First-principles data

InSrRbCl₆ (P3̄1c)
functional: r²SCAN+rVV10
electrons per atom (filled shells, Rb 4p): 6.0
band centre from the valence band top (filled shells, Rb 4p): -8.01 eV
electrons per atom (filled shells, In 5s): 0.8
band centre from the valence band top (filled shells, In 5s): -5.52 eV
electrons per atom (filled shells, In 5p): 1.4
electrons per atom (filled shells, Cl 3p): 5.6

FrLaSe₂O₆ (C2/c)
functional: r2SCAN
electrons per atom (filled shells, La 5d): 1.1
band centre from the valence band top (filled shells, La 5d): -3.07 eV
electrons per atom (filled shells, La 4f): 0.2
band centre from the valence band top (filled shells, La 4f): -1.92 eV
electrons per atom (filled shells, Se 4p): 2.1
band centre from the valence band top (filled shells, Se 4p): -4.62 eV

Pd₅Rh (P4/mmm)
functional: r2SCAN
electrons per atom (filled shells, Rh 4d): 8.1
band centre from the Fermi level (filled shells, Rh 4d): -2.68 eV
electrons per atom (filled shells, Pd 4d): 9.2
band centre from the Fermi level (filled shells, Pd 4d): -2.69 eV

Ni₂YTe₃ (P2₁/m)
functional: r2SCAN
electrons per atom (filled shells, Y 4d): 2.1
electrons per atom (filled shells, Ni 3d): 8.9
band centre from the Fermi level (filled shells, Ni 3d): -1.79 eV
electrons per atom (filled shells, Te 5s): 1.8
band centre from the Fermi level (filled shells, Te 5s): -11.57 eV
electrons per atom (filled shells, Te 5p): 4.4

tetragonal VSmO₄ (I4₁/amd)
functional: r2SCAN
electrons per atom (filled shells, Sm 5d): 1.1
band centre from the valence band top (filled shells, Sm 5d): -2.48 eV
electrons per atom (filled shells, V 3d): 2.9
band centre from the valence band top (filled shells, V 3d): -2.91 eV
electrons per atom (filled shells, O 2p): 4.8
band centre from the valence band top (filled shells, O 2p): -1.83 eV

ThAu2Hg (Fm-3m)
functional: r2SCAN
electrons per atom (filled shells, Th 6d): 3.2
band centre from the Fermi level (filled shells, Th 6d): -2.97 eV
electrons per atom (filled shells, Th 5f): 0.6
band centre from the Fermi level (filled shells, Th 5f): -2.50 eV
electrons per atom (filled shells, Au 5d): 9.5
band centre from the Fermi level (filled shells, Au 5d): -4.85 eV

InCuSb₂Se₅ (Cmc2₁)
functional: r²SCAN+rVV10
electrons per atom (filled shells, Cu 3d): 9.7
band centre from the valence band top (filled shells, Cu 3d): -2.03 eV
electrons per atom (filled shells, In 5s): 1.0
band centre from the valence band top (filled shells, In 5s): -6.27 eV
electrons per atom (filled shells, In 5p): 1.6
electrons per atom (filled shells, Sb 5s): 1.9

C₄H₈CdO₆ (P2₁/c)
functional: r²SCAN+rVV10
electrons per atom (filled shells, Cd 4d): 10
band centre from the valence band top (filled shells, Cd 4d): -5.76 eV
electrons per atom (filled shells, H 1s): 0.5
band centre from the valence band top (filled shells, H 1s): -5.48 eV
electrons per atom (filled shells, C 2p): 2.5
band centre from the valence band top (filled shells, C 2p): -4.80 eV